Calculated properties

In0.25Ga0.75Sb/In0.125Ga0.875Sb on GaSb(001) was studied in HSE06 with spin–orbit coupling, where its conduction band offset ΔEc (positive if lower in In0.25Ga0.75Sb) equals 0.0197 eV, its valence band offset ΔEv (positive if lower in In0.125Ga0.875Sb) equals 0.0335 eV, its calculated energy gap of In0.25Ga0.75Sb equals 0.400 eV and its calculated energy gap of In0.125Ga0.875Sb equals 0.453 eV.